ScAuZn2 (F-43m)
functional: r2SCAN
bulk modulus: 108 GPa

Zr2Cu2Zn15 (R-3m)
functional: r2SCAN
bulk modulus: 116 GPa

Rb2K2TiSiF12 (P-3m1)
functional: r2SCAN
bulk modulus: 31 GPa

Rb4Pd2As3P (Pm)
functional: PBEsol
bulk modulus: 22 GPa

CsSc2Se4 (R-3m)
functional: r²SCAN+rVV10
bulk modulus: 29 GPa

Fe<sub>4</sub>NbY (F-43m, No. 216)
functional: r2SCAN
bulk modulus: 118 GPa

ScPdCa<sub>2</sub>O<sub>6</sub> (P2<sub>1</sub>/c, No. 14)
functional: r2SCAN
bulk modulus: 162 GPa

ordered Hf<sub>0.5</sub>Zr<sub>1.5</sub>Cu (P4mm, No. 99)
functional: r2SCAN
bulk modulus: 117 GPa